Simulation summary

| Crystal | Symmetry | System | Method | Remark | Result |
|---|---|---|---|---|---|
| GaP$_{3}$O$_{9}$(011) slab | P2$_{1}$/c, No. 14 | top layer half a layer of Ga$_{2}$O$_{6}$, then P, from the bulk band edges | HSE06 | - | CBM depth below vacuum 2.2 eV |
| half-Heusler PtScSb | F-43m, No. 216 | Se$_{\mathrm{Sb}}$ | DD-RSH-CAM | further charges may be stable | (+/0) thermodynamic transition level above the valence band edge 0.71 eV; (+/0) thermodynamic transition level below the conduction band edge 0.04 eV |
| VTl$_{3}$Cl$_{7}$ | Cm, No. 8 | - | HSE06 | - | calculated band gap E$_{g}$ 1.3 eV |
| Ag$_{4}$YSi$_{2}$ | Cmmm, No. 65 | - | r2SCAN | - | ρλ along the worst axis 19.1 ×10⁻¹⁶ Ω m² |
| SbTeI | C2/m, No. 12 | n-type conduction | HSE06 + spin-orbit coupling | - | thermopower at 900 K for a doping level of 1e+18 cm⁻³ -536 uV/K; thermopower at 900 K for a doping level of 1e+19 cm⁻³ -352 uV/K; thermopower at 900 K for a doping level of 1e+20 cm⁻³ -173 uV/K; thermopower at 900 K for a doping level of 1e+21 cm⁻³ -58 uV/K |
| Au4AgSb | C2/m | - | r2SCAN | - | formation enthalpy 0.0 eV/atom |
| YSb$_{5}$O$_{12}$ | R-3m, No. 166 | - | r2SCAN | - | electronic band gap at the r2SCAN level without SOC 3.90 eV |
| Heusler SnMnNi$_{2}$ | Fm-3m, No. 225 | - | r2SCAN | - | vib. free energy (50 K) 28 meV per atom; vib. free energy (100 K) 24 meV per atom; vib. free energy (200 K) 4 meV per atom; vib. free energy (298 K) -27 meV per atom; vib. free energy (600 K) -165 meV per atom; vib. free energy (1000 K) -409 meV per atom |
| RbLi2AsSe4 | I-42m | - | HSE06 | - | calculated minimum vertical gap between the valence and conduction bands 1.91 eV; calculated band gap including spin-orbit coupling 1.87 eV |
| In$_{4}$Au$_{3}$MgBa$_{2}$ | P-4m2, No. 115 | - | r2SCAN | - | principal component of the electric field gradient at the barium site 4.90 ×10²¹ V/m²; Ba quadrupolar asymmetry parameter η$_{Q}$ 0.12; magnitude of the Ba quadrupole coupling constant 27.9 MHz; highest Ba NQR frequency 14.0 MHz; principal component of the electric field gradient at the magnesium site -0.80 ×10²¹ V/m²; Mg quadrupolar asymmetry parameter η$_{Q}$ 0.00 |
| As$_{2}$SeS$_{2}$ | P2$_{1}$/c, No. 14 | H$_{\mathrm{i}}$ | HSE06 | - | (+/-) thermodynamic transition level above the valence band edge 1.39 eV; (+/-) thermodynamic transition level below the conduction band edge 0.40 eV |
| BrKORb2 | P4/mmm, no. 123 | - | r2SCAN+rVV10 | - | average volume per atom 30 Å³ per atom |
| PdAu$_{2}$SrGe | Imm2, No. 44 | - | r2SCAN+SOC | - | formation enthalpy -0.6 eV/atom |
| VTi$_{2}$O$_{6}$ | Pnnm, No. 58 | - | r2SCAN+U and HSE06 | - | wavenumber of the most intense infrared band 175 cm⁻¹; intensity of the strongest infrared line 3700 km/mol; IR intensity summed over all modes 17958 km/mol; highest infrared-active longitudinal optical mode frequency 854 cm⁻¹ |
| NpO$_{5}$I | Pna2$_{1}$, No. 33 | - | r2SCAN | - | hull distance 2 meV per atom; energy of cohesion 4.64 eV/atom; theoretical density 6.30 g/cm3; spin-orbit-corrected formation energy per atom -1.813 eV/atom |
| PdS | P6$_{3}$/mmc, No. 194 | ε$_{biax}$ = +2% in the (0001) plane, all other strains zero | MACE-MPA-0 (machine-learned potential) | - | lowest zone-center optical phonon frequency (negative if imaginary) 53.02 cm⁻¹ |
| PuAc$_{6}$O$_{12}$ | R-3, No. 148 | - | r2SCAN shifted to the HSE06 gap | - | long-wavelength refractive index 1.99; electronic dielectric constant 3.95; refractive index n (λ = 589 nm) 2.04; optical anisotropy Δn in the long-wavelength limit 0.035; 589 nm birefringence 0.041; E$_{onset}$ (direct absorption, α = 1/μm) 3.37 eV |
| SnPt$_{6}$Rh$_{2}$ | P4$_{2}$/mnm, No. 136 | - | r2SCAN | - | Drude plasma frequency 4.92 eV; Fermi velocity v$_{F}$ (rms) 3.85 ×10⁵ m/s; electrical resistivity times electron MFP 8.53 ×10⁻¹⁶ Ω m²; minimum plasma frequency 4.68 eV; ħω_p (max) 5.04 eV; resistivity–mean free path product along the best axis 8.06 ×10⁻¹⁶ Ω m² |
| CaAl3Ge | Cm | - | PBEsol | - | lowest zone-center optical phonon frequency (negative if imaginary) 75.99 cm⁻¹ |
| α-Sr2CrO4 | I4/mmm | - | r2SCAN+U | - | total magnetic moment per atom 0.0 μB/atom |
| SnRh$_{2}$Ce | Amm2, No. 38 | - | r2SCAN | - | interband part of Im ε(ω) at a photon energy of 3 eV 21; interband part of Im ε(ω) at a photon energy of 5 eV 8.9 |
| BiGa$_{2}$Te | P4/mmm, No. 123 | - | r2SCAN+rVV10 | - | total magnetic moment per atom 0.0 μB/atom |
| AgAuSe2 | P21/c | - | r2SCAN | - | real part ε$_{1}$ of the complex permittivity for 633 nm light 3.1; absorptive part ε$_{2}$ of the complex permittivity for 633 nm light 12 |
| ordered Hf$_{0.5}$Zr$_{0.5}$O$_{2}$ | Pc, No. 7 | (Ga$_{\mathrm{Hf}}$–Y$_{\mathrm{Hf}}$) defect complex, ordered alloy structure | r2SCAN | the host may rearrange around Ga_Hf–Y_Hf(+1); the host may rearrange around Ga_Hf(+1) | binding energy E$_{b}$ (Ga$_{\mathrm{Hf}}^{•}$ + Y$_{\mathrm{Hf}}^{×}$ ⇌ (Ga$_{\mathrm{Hf}}$–Y$_{\mathrm{Hf}}$)$^{•}$, energy released on pairing) 0.43 eV |